Crystal  Space group  Case  measured  Theory  Remark  Surface energy [J/m²]
Mo  Im-3m  (110) surface, 13.4 Å film  Mo (Im-3m): mean surface energy 1.96 J/m² (at melting point)  PET-OMat-S (machine-learned potential)  -  2.78
(100) Cu3In2AlO6 surface  C2/m, monoclinic  film thickness 7.0 Å  -  PBE+U+D3(BJ)  -  2.06
wurtzite InAs  P63mc  (10-10) surface, 3.7 Å film  InAs (F-43m): surface energy 0.43 J/m² (single crystal, (110) face, indentation)  DFT (PBEsol)  -  0.42
(001) NiSeS surface  P2_1/c, monoclinic  film thickness 8.6 Å  -  DFT (PBEsol)  -  0.37
(100) LiAgO2 surface  P2_1/c, monoclinic  -  -  r2SCAN+rVV10  -  1.07
(001) RaNiSi surface  C2/m, monoclinic  non-spin-polarized  -  DFT (r2SCAN)  -  0.51
(0001) HfZr3 surface  P6_3/mmc, hexagonal  film thickness 5.1 Å  -  DFT (PBEsol)  -  1.71
(100) KAuS surface  Cmcm, orthorhombic  -  -  r2SCAN+rVV10  -  0.33
(010) Ni2GaBi surface  Pmc2_1, orthorhombic  film thickness 12.0 Å  -  RPBE  doubtful: it includes the strain energy of another functional's geometry  0.58
ZnSiO3 (zinc metasilicate)  C2/m, monoclinic  (100) slab, film thickness 5.9 Å  -  MACE-MPA-0 (machine-learned potential)  -  -0.44
(101) LaRu2P2 surface  I4/mmm, tetragonal  film thickness 7.5 Å  -  DFT (PBE)  doubtful: it includes the strain energy of another functional's geometry  1.47
(001) C54 titanium disilicide surface  -  film thickness 10.6 Å  -  BLYP  doubtful: it includes the strain energy of another functional's geometry  1.33
CdHgSSe  P3m1  (11-20) surface, 4.2 Å film  -  DFT (r2SCAN)  -  0.23
FeCoNi  Imm2  (010) surface, 3.5 Å film  -  SevenNet-0 (machine-learned potential)  -  2.03
(100) TiZr surface  Pmmn, orthorhombic  film thickness 6.1 Å  -  EAM (force field)  -  1.56
(11-20) BaHfN2 surface  R3m, rhombohedral  film thickness 3.6 Å  -  PET-OMat-S (machine-learned potential)  -  0.51